First-principles data

Within r²SCAN, the 121Sb nuclear gamma resonance (NGR) spectrum of yttrium iridium antimonide (Y₅Ir₂Sb) (I4/mcm) is found to have an antimony isomer shift referenced to InSb of 1.57 mm/s, a Sb quadrupole coupling constant of 0.65 mm/s, a Sb-site Vzz of -1.48 ×10²¹ V/m² and a Sb-site field-gradient asymmetry parameter of 0.00.
The 121Sb Mössbauer spectrum of CdSb2 (I4122) was studied in r²SCAN+rVV10, where its antimony isomer shift referenced to InSb equals -1.07 mm/s, its Sb quadrupole coupling constant equals 8.44 mm/s, its Sb-site Vzz equals -19.2 ×10²¹ V/m² and its Sb-site field-gradient asymmetry parameter equals 0.86.
Within r²SCAN, the 121Sb nuclear gamma resonance (NGR) spectrum of As₂SbSc₆Te₃ (C2/m) is found to have an antimony isomer shift referenced to InSb of 1.52 mm/s, a Sb quadrupole coupling constant of -0.98 mm/s, a Sb-site Vzz of 2.25 ×10²¹ V/m² and a Sb-site field-gradient asymmetry parameter of 0.09.
Within r²SCAN+rVV10, the 121Sb nuclear gamma resonance (NGR) spectrum of barium scandium antimonide (BaScSb) (I4/mmm) is found to have an antimony isomer shift referenced to InSb of 1.51 mm/s, a Sb quadrupole coupling constant of 0.04 mm/s, a Sb-site Vzz of -0.095 ×10²¹ V/m² and a Sb-site field-gradient asymmetry parameter of 0.00.
Within r²SCAN, the 121Sb nuclear gamma resonance (NGR) spectrum of vanadium rhodium antimonide (VRhSb) (F4̄3m) is found to have an antimony isomer shift referenced to InSb of 2.17 mm/s, a Sb quadrupole coupling constant of -0.13 mm/s, a Sb-site Vzz of 0.29 ×10²¹ V/m² and a Sb-site field-gradient asymmetry parameter of 0.00.
Within r²SCAN+rVV10, the 121Sb nuclear gamma resonance (NGR) spectrum of strontium bismuth antimonide (Sr₈Bi₅Sb) (I4̄) is found to have an antimony isomer shift referenced to InSb of 1.09 mm/s, a Sb quadrupole coupling constant of -2.14 mm/s, a Sb-site Vzz of 4.88 ×10²¹ V/m² and a Sb-site field-gradient asymmetry parameter of 0.00.
The 121Sb Mössbauer spectrum of Cs2Sr2SbP (P4mm) was studied in r²SCAN+rVV10, where its antimony isomer shift referenced to InSb equals 1.23 mm/s, its Sb quadrupole coupling constant equals -2.54 mm/s, its Sb-site Vzz equals 5.79 ×10²¹ V/m² and its Sb-site field-gradient asymmetry parameter equals 0.00.
Within r²SCAN, the 121Sb nuclear gamma resonance (NGR) spectrum of LaMnOSb (P4/nmm) is found to have an antimony isomer shift referenced to InSb of 1.31 mm/s, a Sb quadrupole coupling constant of 1.35 mm/s, a Sb-site Vzz of -3.08 ×10²¹ V/m² and a Sb-site field-gradient asymmetry parameter of 0.00.
The 121Sb nuclear gamma resonance (NGR) spectrum of scandium palladium antimonide (ScPd₇Sb₂) (I4/mmm) was studied in r²SCAN, where its antimony isomer shift referenced to InSb equals 1.28 mm/s, its Sb quadrupole coupling constant equals 3.25 mm/s, its Sb-site Vzz equals -7.41 ×10²¹ V/m² and its Sb-site field-gradient asymmetry parameter equals 0.00.
Within r²SCAN, the 121Sb nuclear gamma resonance (NGR) spectrum of ruthenium zinc antimonide (Ru₂ZnSb) (Fm3̄m) is found to have an antimony isomer shift referenced to InSb of 3.68 mm/s and a Sb quadrupole coupling constant of 0.00 mm/s.
Within r²SCAN, the 121Sb nuclear gamma resonance (NGR) spectrum of lanthanum nickel antimonide (LaNi₄Sb₂) (P4₂/mnm) is found to have an antimony isomer shift referenced to InSb of 2.00 mm/s, a Sb quadrupole coupling constant of 6.04 mm/s, a Sb-site Vzz of 13.8 ×10²¹ V/m² and a Sb-site field-gradient asymmetry parameter of 0.98.
The 121Sb nuclear gamma resonance (NGR) spectrum of hafnium iron antimonide (Hf₅FeSb₂) (I4/mcm) was studied in r²SCAN, where its antimony isomer shift referenced to InSb equals 2.29 mm/s, its Sb quadrupole coupling constant equals -6.20 mm/s, its Sb-site Vzz equals 14.2 ×10²¹ V/m² and its Sb-site field-gradient asymmetry parameter equals 0.81.